Simulation summary

1. KLa2RuO6 (C2/m): DFT-r2SCAN (remark: not the ground state) total spin moment per formula unit 3.0 μB
2. YTc₃B₂ (P6/mmm): DFT-r2SCAN net magnetic moment 0.00 μB per formula unit
3. Na2Th2In2N (P-3m1): r2SCAN+rVV10 total magnetization 0.00 μB per formula unit
4. CoBTe₃ (C2/m): r2SCAN+rVV10 magnetic moment 0.00 μB per formula unit
5. CoAlNi2 (R3m): DFT-PBE (remark: doubtful; another spin order may be lower) magnetic moment 2.00 μB per formula unit
6. RbSrVBr₆ (P-31c): r2SCAN+U+rVV10 magnetic moment per formula unit 2.00 μB
7. PdGeRuO₆ (P4₂nm): DFT-r2SCAN magnetic moment 0.00 μB/formula unit
8. Rh3Hg4Tl2 (I4/mcm): DFT-r2SCAN net moment m per formula unit 0.00 Bohr magnetons
9. Cs₂RbHgF₅ (Pmm2): DFT-PBEsol total spin moment 0.00 μB/formula unit
10. Br₃F₅ (Cm): r2SCAN+rVV10 total magnetic moment 0.00 μB per formula unit
11. magnesium polonide (F-43m): DFT-r2SCAN magnetic moment 0.00 μB per formula unit
12. PdHf₂O₆ (P321): DFT-r2SCAN total magnetic moment 0.00 μB per formula unit
13. LaMoO₄ (I4₁/amd): PBEsol+U (remark: another spin order may be lower) magnetic moment 0.97 μB per formula unit
14. Mg3Ni4Al2 (P-3m1): DFT-r2SCAN (remark: the magnetic order is undecided) net moment 0.00 μB/formula unit
15. VHI (P6₃/mmc): r2SCAN+rVV10 (remark: another spin order may be lower) magnetic moment 3.0 μB per formula unit
16. Co₂O (Pnnm): DFT-r2SCAN (remark: another spin order may be lower) magnetic moment per formula unit 4.24 μB
17. Y₂Ru₂Al (Cmmm): DFT-r2SCAN total magnetic moment per formula unit 0.00 μB
18. ScInCrF₆ (C2): r2SCAN+rVV10 net moment per formula unit 4.00 μB
19. ZnBe2S3 (Imm2): DFT-HSE06 magnetic moment 0.00 μB/formula unit
20. Hf₃V₄O₁₆ (P-1): r2SCAN+U magnetic moment 0.00 μB/formula unit
21. Ba₃SrCuO₅ (Cmcm): DFT-r2SCAN magnetic moment 0.00 μB per formula unit
22. BaFe₂N₂ (C2/c): DFT-r2SCAN total spin moment per formula unit 0.00 μB
23. Zn₃Ni₂Mn₄O₁₂ (C2/c): r2SCAN+U net magnetic moment 10.00 μB/formula unit
24. V₃WIr₄ (Cmmm): DFT-r2SCAN magnetic moment 0.71 μB per formula unit
25. Ni2RuRh3 (Fddd): DFT-r2SCAN net moment per formula unit 2.45 μB
26. Ba3BiZr2O9 (P-3m1): DFT-r2SCAN magnetic moment 0.99 μB per formula unit
27. C₂₆H₂₄CuN₆O₆ (P-1): r2SCAN+rVV10 total magnetic moment per formula unit 1.00 μB
28. La₂LuScO₆ (P2₁/c): DFT-PBE net moment per formula unit 0.00 μB
29. triiron silicide (Fm-3m): LDA (VWN) total magnetic moment per formula unit 4.41 μB
30. InTi2AlSb4 (R3m): DFT-PBEsol (remark: another spin order may be lower) net magnetic moment 1.44 μB/formula unit
31. GaSe₂ (Fdd2): DFT-r2SCAN net moment per formula unit 0.00 μB
32. Li₃LaAs₂ (R-3m): DFT-r2SCAN net moment m per formula unit 0.00 Bohr magnetons